{"formula": "ZnAu2Zr", "sg": "P4/mmm, no. 123", "xc": "MACE-MPA-0 (machine-learned potential)", "remark": "without LO-TO splitting", "highest optical phonon frequency at Γ [cm-1]": 153}
{"formula": "Nb2HfSi3Ge3", "sg": "C2, no. 5", "xc": "SevenNet-l3i5 (machine-learned potential)", "remark": "without LO-TO splitting", "highest optical phonon frequency at Γ [cm-1]": 368}
{"formula": "InNaTe2", "sg": "P-4m2, no. 115", "xc": "PBEsol+D3(BJ)", "remark": "without LO-TO splitting", "highest optical phonon frequency at Γ [cm-1]": 207}
{"formula": "ScBa2O3F", "sg": "P4/nmm, no. 129", "xc": "PET-OMat-S (machine-learned potential)", "remark": "without LO-TO splitting", "highest optical phonon frequency at Γ [cm-1]": 578}
{"formula": "InAcSrO4", "sg": "I4mm, no. 107", "xc": "r²SCAN", "remark": "without LO-TO splitting", "highest optical phonon frequency at Γ [cm-1]": 687}
{"formula": "EuMgF4", "sg": "Cmcm", "xc": "r²SCAN", "remark": "has imaginary modes; without LO-TO splitting", "highest optical phonon frequency at Γ [cm-1]": 610}
{"formula": "GaAlS3", "sg": "R3c", "xc": "GGA-PBEsol", "remark": "without LO-TO splitting", "highest optical phonon frequency at Γ [cm-1]": 393}
{"formula": "ZrAg2RbKTe4", "sg": "P2, no. 3", "xc": "HSE", "remark": "without LO-TO splitting", "highest optical phonon frequency at Γ [cm-1]": 232}
{"formula": "NiV5", "sg": "Cmmm, no. 65", "xc": "HSE", "remark": "without LO-TO splitting", "highest optical phonon frequency at Γ [cm-1]": 311}
{"formula": "Ni3P2", "sg": "P-4m2, no. 115", "xc": "HSE", "remark": "without LO-TO splitting", "highest optical phonon frequency at Γ [cm-1]": 419}
{"formula": "AlMn4C", "sg": "I422, no. 97", "xc": "GGA-PBEsol", "remark": "without LO-TO splitting", "highest optical phonon frequency at Γ [cm-1]": 653}
{"formula": "RbTlS2O8", "sg": "R32, no. 155", "xc": "r²SCAN", "remark": "has imaginary modes; without LO-TO splitting", "highest optical phonon frequency at Γ [cm-1]": 1261}
{"formula": "HfBaAs2O8", "sg": "P-3, no. 147", "xc": "MACE-MPA-0+D3(BJ) (machine-learned potential)", "remark": "without LO-TO splitting", "highest optical phonon frequency at Γ [cm-1]": 908}
{"formula": "V10InGa", "sg": "C2/m", "xc": "PET-OMAD-S (machine-learned potential)", "remark": "without LO-TO splitting", "highest optical phonon frequency at Γ [cm-1]": 321}
{"formula": "SnTi3O8", "sg": "P2/m, no. 10", "xc": "B3LYP", "remark": "without LO-TO splitting", "highest optical phonon frequency at Γ [cm-1]": 779}
{"formula": "C9H5N", "sg": "P-1, no. 2", "case": "2 GPa", "xc": "PET-OMat-S+D3(BJ) (machine-learned potential)", "remark": "without LO-TO splitting", "highest optical phonon frequency at Γ [cm-1]": 3160}